formula & symmetry & theory & me* [m₀] \\
\hline
Cd2Ge3O8 & C2/m & DFT (PBEsol) & 0.23 \\